Computed values

Y4Sb3Te [Pmmm] was studied in r2SCAN+rVV10, where its cell volume V equals 235.1 Å³ and its number of formula units Z equals 1.
Within rev-vdW-DF2, InGaSeTe [R3m] is found to have a cell volume V (hexagonal axes) of 363.1 Å³, a number of atoms in the cell of 12 and a volume per atom of 30.26 Å³.
Within PET-OMat-S (machine-learned potential), Fe2Co4CGe2 [I4/mmm] is found to have a cell volume V of 191.3 Å³, a number of atoms in the cell of 18 and a volume per atom of 10.63 Å³.
Ru3Pt [Pmm2] was studied in r2SCAN meta-GGA, where its cell volume V equals 55.78 Å³, its number of atoms in the cell equals 4 and its volume per atom equals 13.95 Å³.